Simulation summary

HgReCl6 [R-3] | r2SCAN+rVV10 | net magnetic moment per formula unit: 0.00 μB
ZnMgTm [P-62m] | r2SCAN+rVV10 (remark: 4f moments left out) | net magnetic moment per formula unit: 0.00 μB
CsY3Zn4Te2 [R-3m] | r²SCAN | net magnetic moment per formula unit: 0.00 μB
CdYAsSe [C2/m] | r2SCAN+rVV10 | net magnetic moment per formula unit: 0.00 μB
La3Ir3O11 [Pn-3] | r²SCAN (remark: the magnetic order is undecided) | net magnetic moment per formula unit: 0.00 μB
Al$_{7}$Co$_{8}$ [I4/mmm] | r²SCAN (remark: the magnetic order is undecided) | net magnetic moment per formula unit: 0.00 μB
Al$_{2}$V$_{2}$CaO$_{7}$ [C2/c] | PBE+U | net magnetic moment per formula unit: 0.00 μB
SrSe$_{11}$O$_{23}$ [Pm] | r2SCAN+rVV10 | net magnetic moment per formula unit: 0.00 μB
Li2Ge3Te2O13 [P-3] | r²SCAN | net magnetic moment per formula unit: 0.00 μB
SrY2O4 [P-6] | r²SCAN | net magnetic moment per formula unit: 0.00 μB
FeCr$_{3}$Ta$_{2}$ [P6$_{3}$/mmc] | GGA-PBEsol | net magnetic moment per formula unit: 0.00 μB
Ni7Pd2 [P-31m] | GGA-PBEsol (remark: another spin order may be lower) | net magnetic moment per formula unit: 5.16 μB
LaLi$_{3}$N$_{2}$ [Ia-3] | PBE0 | net magnetic moment per formula unit: 0.00 μB
barium diazide [P2$_{1}$/m] | HSE | net magnetic moment per formula unit: 0.00 μB
ZrAl$_{2}$Sr$_{3}$O$_{9}$ [P-3m1] | r²SCAN | net magnetic moment per formula unit: 1.99 μB
Fe$_{2}$NaK$_{3}$O$_{8}$ [P-3m1] | r2SCAN+U+rVV10 | net magnetic moment per formula unit: 0.00 μB
FeMnYO$_{4}$ [P4$_{1}$22] | r²SCAN | net magnetic moment per formula unit: 0.00 μB
KSc4S6 [Cmcm] | r2SCAN+rVV10 | net magnetic moment per formula unit: 0.00 μB
MnSr$_{2}$CdO$_{5}$ [Immm] | DFT-LDA (remark: not the ground state) | net magnetic moment per formula unit: 2.98 μB
Mn4Fe2Ga3 [I4/mmm] | r²SCAN | net magnetic moment per formula unit: 0.00 μB
CrTiNa$_{2}$Se$_{4}$ [P2/m] | WC | net magnetic moment per formula unit: 3.99 μB
Tb$_{2}$Cs$_{3}$Br$_{9}$ [R-3c] | r2SCAN+rVV10 (remark: 4f moments left out) | net magnetic moment per formula unit: 0.00 μB
U$_{2}$Fe$_{3}$Rb$_{2}$O$_{10}$ [P1] | r2SCAN+U | net magnetic moment per formula unit: 0.00 μB
Ti$_{2}$Si$_{2}$AsTe [P4mm] | r²SCAN | net magnetic moment per formula unit: 0.00 μB